First-principles data

tetragonal Ag2BaBr8 [I422, No. 97], +2% uniaxial strain parallel to [110] by r²SCAN50+SOC (remark: doubtful: it relaxed to a cell whose proportions differ from the given one's by over 8%) => strain-induced change in total energy 0.840 meV per atom, σ (uniaxial, tension positive) 0.390 GPa
Y2PtGa2 [C2/m] by DFT (r2SCAN) => bare conduction-electron plasma energy Ep 3.07 eV, smallest principal Drude plasma energy ħω_p 1.92 eV, ħω of the lowest plasmon 13.56 eV, Q_LSP (−ε′/ε″) at 633 nm 0.28, percentage of solar radiation absorbed by an opaque slab 45 %, visible light transmittance of a 10 nm film 36 %
trigonal Zn2CaSb2 [P-3m1, No. 164], point defect La_Ca, in the growth limit that most favours this defect by r²SCAN+rVV10 with HSE06 band edges (remark: further charges may be stable) => defect formation energy at mid-gap 0.51 eV
monoclinic Fe3K4F12 [C2/m, No. 12] by r²SCAN+U => energy above the ground-state hull 0.0 meV per atom, D_calc 3.44 g cm⁻³
hexagonal PbCuY [P63mc, No. 186], positive charge carriers (holes) by r²SCAN + SOC (remark: The undoped crystal's own electrons and holes change the coefficient by 10 μV/K or more up to 10²⁰ per cm³ at 300 K, up to 10²⁰ at 600 K and up to 10²¹ at 900 K, and the second set's often at heavier doping and lower temperature too. Those values, of which some even have their sign reversed, hang on the overlap, and on giving electrons and holes the same relaxation time. r2SCAN can close a real gap. HSE06 gives these bands no gap) => max. power factor/τ (T = 300 K) 0.36 ×10¹⁰ W/(m K² s), max. power factor/τ (T = 600 K) 1.5 ×10¹⁰ W/(m K² s), max. power factor/τ (T = 900 K) 2.1 ×10¹⁰ W/(m K² s)
La5MgAl4 [P4/mmm] by DFT (r2SCAN) => position of the reflectivity dip 570 nm, dip reflectance 57 %
monoclinic NiSr2TeO6 [P21/c, No. 14], at a temperature of 300 K by r²SCAN+U => median MFP of heat-carrying phonons 11 nm, median heat-carrier speed 2.8 km s⁻¹, median relaxation time τ of the heat carriers 3.7 ps
hexagonal NbMg2B6 [P6/mmm, No. 191] by DFT (r2SCAN) => average partial charge on magnesium by Bader partitioning 1.69 e, average partial charge on niobium by Bader partitioning 1.41 e, average partial charge on boron by Bader partitioning -0.80 e